Calculated properties

rhombohedral AlLiS2 [R32, no. 155]
functional: DFT (r2SCAN)
unit cell volume (hexagonal axes): 887.4 Å³
number of atoms in the cell: 36

hexagonal AgAl6Ga4Li6Pd [P-62m, no. 189]
functional: r2SCAN+rVV10
volume of the conventional unit cell: 279.7 Å³
number of atoms in the cell: 18

Sr2Cd2In6O12Te [Fmm2]
functional: TM
unit cell volume (Z = 4): 1994 Å³

SrW5Si3 [Imma]
functional: DFT (r2SCAN)
unit cell volume: 1289 Å³
number of atoms in the cell: 72

tetragonal Hg3SeSnTe3 [P4/mmm, no. 123]
functional: HSEsol
unit cell volume: 214.2 Å³
number of formula units Z: 1

orthorhombic ordered Mg0.25Cd0.75O [Amm2, no. 38]
functional: MACE-MPA-0 (machine-learned potential)
unit cell volume (16 atoms): 263.7 Å³
volume per atom: 16.48 Å³

spiroffite-type Co2O8Te3
functional: r2SCAN+U
unit cell volume: 764.9 Å³
number of formula units Z: 4

NaGeP [P63mc]
functional: PET-OMat-S (machine-learned potential)
unit-cell volume: 133.1 Å³
number of formula units Z: 2
volume per atom: 22.18 Å³

rhombohedral MgSe2Zn [R3m, no. 160]
functional: DFT (PBEsol)
unit cell volume (hexagonal axes): 290.8 Å³
number of formula units Z: 3

orthorhombic Ag5Hf12Os4Re5 [Cmmm, no. 65]
functional: DFT (r2SCAN)
unit-cell volume (Z = 2): 919.9 Å³
volume per atom: 17.69 Å³

Sc4SiGeO10 [I-4m2]
functional: DFT (PBEsol)
conventional cell volume: 407.0 Å³
number of formula units Z: 2

monoclinic Ba3HgIr4K8O16 [C2, no. 5]
functional: r2SCANh
unit cell volume: 1173 Å³
number of atoms in the cell: 64